Calculated properties

Ca4SiSb in P4/mmm, #123 by DFT (r2SCAN) => absorption cross section per particle volume (C_abs/V) for a small sphere immersed in water, 400 to 700 nm 8.7 μm²/μm³, absorption cross section per particle volume (C_abs/V) for a small sphere immersed in water, 700 to 1350 nm 2.7 μm²/μm³
Ni2ErB2C in I4/mmm, #139 by DFT (r2SCAN) => absorption cross section per particle volume (C_abs/V) for a small sphere immersed in water, 400 to 700 nm 17 μm²/μm³, absorption cross section per particle volume (C_abs/V) for a small sphere immersed in water, 700 to 1350 nm 6.5 μm²/μm³
ScTa4C4 in I4/m by DFT (r2SCAN) => absorption cross section per particle volume (C_abs/V) for a small sphere immersed in water, 400 to 700 nm 16 μm²/μm³, absorption cross section per particle volume (C_abs/V) for a small sphere immersed in water, 700 to 1350 nm 5.0 μm²/μm³
Pt4LaSi in Cmcm, #63 by DFT (r2SCAN) => absorption cross section per particle volume (C_abs/V) for a small sphere immersed in water, 400 to 700 nm 14 μm²/μm³, absorption cross section per particle volume (C_abs/V) for a small sphere immersed in water, 700 to 1350 nm 4.6 μm²/μm³
ScSbSe in P4/nmm, #129 by DFT (r2SCAN) => absorption cross section per particle volume (C_abs/V) for a small sphere immersed in water, 400 to 700 nm 20 μm²/μm³, absorption cross section per particle volume (C_abs/V) for a small sphere immersed in water, 700 to 1350 nm 9.3 μm²/μm³
AuAg3Y4 in P4/mmm, #123 by DFT (r2SCAN) => absorption cross section per particle volume (C_abs/V) for a small sphere immersed in water, 400 to 700 nm 34 μm²/μm³, absorption cross section per particle volume (C_abs/V) for a small sphere immersed in water, 700 to 1350 nm 7.0 μm²/μm³
CuAl2-type Sn2Fe by DFT (r2SCAN) => absorption cross section per particle volume (C_abs/V) for a small sphere immersed in water, 400 to 700 nm 7.3 μm²/μm³, absorption cross section per particle volume (C_abs/V) for a small sphere immersed in water, 700 to 1350 nm 2.7 μm²/μm³
Sr2InTeO6 in P21/c by DFT (r2SCAN) => absorption cross section per particle volume (C_abs/V) for a small sphere immersed in water, 400 to 700 nm 8.0 μm²/μm³, absorption cross section per particle volume (C_abs/V) for a small sphere immersed in water, 700 to 1350 nm 13 μm²/μm³